DFT results

Formula, Space group, Method, Result
Fe3CoPt3Ni5, Pmmm, PBEsol, unit-cell volume 143.4 Å³; number of atoms in the cell 12
K2VAs2, Ibam, r²SCAN, conventional cell volume 600.0 Å³; number of formula units Z 4
TiNbCoSi2, I-4m2, HSE06, unit cell volume 153.2 Å³; number of atoms in the cell 10; volume per atom 15.32 Å³
LaPt2Cd2, I4/mmm, MS-PBEl, unit cell volume (Z = 2) 218.2 Å³; volume per atom 21.82 Å³
monoclinic gallium sesquiselenide, -, PBEsol, unit cell volume 489.1 Å³; number of atoms in the cell 20
KTlH2Br4, I422, vdW-DF2, unit-cell volume 487.1 Å³; number of atoms in the cell 16; volume per atom 30.44 Å³
Ba3PtO, Cmcm, r2SCAN+rVV10, cell volume V 575.2 Å³; number of formula units Z 4; volume per atom 28.76 Å³
delafossite copper aluminum dioxide, R-3m, PET-OMat-S (machine-learned potential), "unit cell volume (hexagonal axes, 12 atoms) 122.4 Å³; volume per atom 10.20 Å³"